{"compound": "RhPdO2", "space_group": "P6_3/mmc, no. 194", "method": "r²SCAN", "volume [Å³ per atom]": 12}
{"compound": "PtI2", "space_group": "P2_1/c, no. 14", "method": "r²SCAN+D4", "formation energy [eV per atom]": -0.1, "lab value": "PtI2 (phase not stated): formation enthalpy = -17 kJ/mol, or -0.0587 eV/atom (298.15 K)"}
{"compound": "HAlO2", "space_group": "Pa-3", "system": "+2.4% uniaxial strain along [001]", "method": "SCAN", "hole mass (harmonic mean over directions) [m_e]": 1.122, "energy relative to the unstrained cell [meV/atom]": 4.580, "uniaxial stress, positive in tension [GPa]": 9.683}
{"compound": "Cs3SbS2F4", "space_group": "P-1, no. 2", "method": "r²SCAN+rVV10", "volume [Å³ per atom]": 27}
{"compound": "Al2RhNi", "space_group": "P4/mmm, no. 123", "method": "GGA-PBEsol", "remark": "without LO-TO splitting", "highest zone-center phonon frequency [cm⁻¹]": 402}
{"compound": "NbOs2", "space_group": "P63/mmc", "method": "r²SCAN", "density [g/cm³]": 17.20, "cohesive energy [eV/atom]": 7.48, "states at Fermi level [per eV per atom]": 0.839}
{"compound": "Pd3Co", "space_group": "Pm-3m, no. 221", "method": "GGA-PBEsol", "net magnetic moment [μB per atom]": 0.8, "lab value": "Pd3Co (phase not stated): saturation moment per atom = 0.84 μB"}
{"compound": "MgIn2Te4", "space_group": "P-42m", "method": "r²SCAN+rVV10", "net magnetic moment [μB per atom]": 0.0}